| Crystal | Space group | Functional | Result |
|---|---|---|---|
| LiNb2S4 | R-3m, No. 166 | r²SCAN+rVV10 | volume of the conventional unit cell (hexagonal axes, 21 atoms) 366.4 Å³ |
| AuRhSe2 | P63/mmc | LAK | conventional cell volume (Z = 2) 186.5 Å³; volume per atom 23.31 Å³ |
| Hf2CN | C2/m, No. 12 | SevenNet-l3i5 (machine-learned potential) | cell volume V 292.1 Å³; number of atoms in the cell 24 |
| Ti(SCN)2Cl2 | P-1, No. 2 | r²SCAN+rVV10 | cell volume V (Z = 1) 178.2 Å³ |